| compound | symmetry | theory | separation of the spin-resolved valence band edges Ev↑ and Ev↓ [eV] | abs(E_CBM↑ − E_CBM↓) [eV] | quasiparticle weight at the valence band maximum | quasiparticle renormalization factor Z at the CBM |
|---|---|---|---|---|---|---|
| Ag3InF7 | Cm | GW (G0W0 from HSE06) | 0.72 | 1.83 | 0.62 | 0.63 |